First-principles data

Formula & Method & Remark & Result \\
\hline
vertical MgBr2/WTe2 heterostructure of monolayers & r2SCAN+rVV10 with HSE06 band edges & this method failed a lab check: barrier for holes & VBO (WTe2 relative to MgBr2) 3.40 eV \\
vertical MoTeS/HfSe2 heterostructure of monolayers & r2SCAN+rVV10 with HSE06 band edges & this method failed a lab check: barrier for holes & VBO (HfSe2 relative to MoTeS) 0.341 eV \\
vertical WSeS/PtSe2 heterostructure of monolayers & r2SCAN+rVV10 with HSE06 band edges & this method failed a lab check: barrier for holes & VBO (PtSe2 relative to WSeS) 0.052 eV \\
Sb2Te2Se on ZrNBr & r2SCAN+rVV10 with HSE06 band edges & this method failed a lab check: barrier for holes & VBO (ZrNBr relative to Sb2Te2Se) -1.794 eV \\
vertical HfS2/MgAl2S4 heterostructure of monolayers & r2SCAN+rVV10 with HSE06 band edges & this method failed a lab check: barrier for holes & VBO (MgAl2S4 relative to HfS2) 0.939 eV \\
PtTeS on MoO3 & r2SCAN+rVV10 with HSE06 band edges & unreliable, as it has next to no gap; this method failed a lab check: barrier for holes & VBO (MoO3 relative to PtTeS) -2.66 eV \\
vertical PtS2/ZrS2 heterostructure of monolayers & r2SCAN+rVV10 with HSE06 band edges & this method failed a lab check: barrier for holes & VBO (ZrS2 relative to PtS2) -0.071 eV \\
vertical PtTeSe/MoSTe heterostructure of monolayers & r2SCAN+rVV10 with HSE06 band edges & unreliable, as it has next to no gap; this method failed a lab check: barrier for holes & VBO (MoSTe relative to PtTeSe) 0.670 eV \\
vertical BN/SnS2 heterostructure of monolayers & r2SCAN+rVV10 with HSE06 band edges & this method failed a lab check: barrier for holes & VBO (SnS2 relative to BN) -0.672 eV \\
vertical CaFI/Bi2Se3 heterostructure of monolayers & r2SCAN+rVV10 with HSE06 band edges & this method failed a lab check: barrier for holes & VBO (Bi2Se3 relative to CaFI) 0.699 eV \\
vertical GeS/ZrSe3 heterostructure of monolayers & r2SCAN+rVV10 with HSE06 band edges & this method failed a lab check: barrier for holes & VBO (ZrSe3 relative to GeS) -0.310 eV \\
vertical In2Se3-tet/PtSe2 heterostructure of monolayers & r2SCAN+rVV10 with HSE06 band edges & this method failed a lab check: barrier for holes & VBO (PtSe2 relative to In2Se3-tet) -0.338 eV \\
vertical SrFI/In2Se3-tet heterostructure of monolayers & r2SCAN+rVV10 with HSE06 band edges & this method failed a lab check: barrier for holes & VBO (In2Se3-tet relative to SrFI) 1.72 eV \\
vertical BiOCl/WSSe heterostructure of monolayers & r2SCAN+rVV10 with HSE06 band edges & this method failed a lab check: barrier for holes & VBO (WSSe relative to BiOCl) 2.96 eV \\
vertical MoSeS/HfSeS heterostructure of monolayers & r2SCAN+rVV10 with HSE06 band edges & this method failed a lab check: barrier for holes & VBO (HfSeS relative to MoSeS) 0.161 eV \\
vertical PtSSe/WTe2 heterostructure of monolayers & r2SCAN+rVV10 with HSE06 band edges & this method failed a lab check: barrier for holes & VBO (WTe2 relative to PtSSe) 1.21 eV \\